Crystal, Space group, Functional, Magnetic moment per formula unit [μB]
sodium vanadium nitride (NaVN₂), "I4̄2d, tetragonal", DFT (r2SCAN), 0.00